Computed values

Cd2PtPd2O8 [#12]; r2SCAN meta-GGA; average Cd-site bond length (5 nearest neighbors) 2.292 Å